Computed values

crystal; symmetry; theory; result
La5Al3Ti3O18; P3; hybrid DFT (HSE06); "unit cell volume 337.0 Å³; number of atoms in the cell 29"
EuGe2-type calcium disilicide; -; DFT (PBEsol); "conventional cell volume 62.79 Å³; number of formula units Z 1"